First-principles data

Task: estimate the DFT (r2SCAN) result for Ba<sub>3</sub>SrTa<sub>2</sub>O<sub>9</sub> (#176).
Answer: electron Frohlich coupling 4.88, electron polaron binding 254 meV, electron polaron mass 6.2 m_e and mean longitudinal polar phonon 48 meV

Task: estimate the DFT (r2SCAN) result for ScP<sub>3</sub>O<sub>9</sub> (#9).
Answer: electron Frohlich coupling 7.31 and mean longitudinal polar phonon 86 meV